r²SCAN run on MgAg2F8 in #14 finished: unit cell volume (Z = 2) = 293.9 Å³, volume per atom = 13.36 Å³
HSE06+D3 run on BiGaSe in #12 finished: unit-cell volume = 353.0 Å³, number of formula units Z = 4
r2SCAN+rVV10 run on InScTe3 in #160 finished: cell volume (hexagonal axes) = 463.6 Å³, number of atoms in the cell = 15, volume per atom = 30.91 Å³
rVV10 run on C2H6Cl2SO in #4 finished: unit cell volume (Z = 2) = 301.6 Å³, volume per atom = 12.57 Å³
SevenNet-l3i5 (machine-learned potential) run on IrNiAg3Ru2 in Cm finished: cell volume (Z = 2) = 213.8 Å³
PBE+D3(BJ) run on PtVS4 in #10 finished: cell volume (6 atoms) = 104.2 Å³
r2SCAN+rVV10+SOC run on Mo3Si4 in #139 finished: volume of the conventional unit cell = 190.7 Å³, number of atoms in the cell = 14, volume per atom = 13.62 Å³
r²SCAN run on WCdN2 in #186 finished: cell volume V = 95.95 Å³, number of atoms in the cell = 8